Computed values

monoclinic Nb₃MgO₈ (space group Cm, No. 8) / HSE06 hybrid DFT / calculated least direct gap 0.81 eV
Cs2V2O6·H2O (space group Pbcm) / r2SCAN meta-GGA / elastic constant (C44) 7.8 GPa / elastic constant (C55) 8.8 GPa / elastic constant (C66) 13.9 GPa